monoclinic AsS₂ in No. 5 / r²SCAN+rVV10 / electron mass (at 10° from the normal to the ab plane): 0.89 m_e / electron mass (along b): 1.1 m_e / electron mass (at 10° from a): 1.8 m_e
Cu3O2F2 in P21/c / r2SCAN / electron mass (at 5° from [101]): 5.2 m_e / electron mass (along b): 8.7 m_e / electron mass (at 2° from [10−1]): 12 m_e
tetragonal AgTbSe₂ in No. 109 / r2SCAN / electron mass (in the ab plane): 0.29 m_e / electron mass (along c): 0.16 m_e
hexagonal AlCoGd₃S₇ in No. 173 / r2SCAN / electron mass (in the ab plane): 27 m_e / electron mass (along c): 4.0 m_e
C28H16Cd2N4O8 in P-1 / r²SCAN+rVV10 / electron mass (at 10° from b): 2.1 m_e / electron mass (at 13° from a): 4.6 m_e
monoclinic Ba₃Li₄Si₂N₆ in No. 12 / r2SCAN / electron mass (along b): 0.36 m_e / electron mass (at 5° from a): 1.1 m_e / electron mass (at 5° from the normal to the ab plane): 11 m_e
monoclinic NbKO₂F₂ in No. 11 / r2SCAN / electron mass (along b): 0.44 m_e / electron mass (along a): 15 m_e
rhombohedral RuSr₄O₆ in No. 167 / r2SCAN / electron mass (in the ab plane): 6.7 m_e / electron mass (along c): 8.5 m_e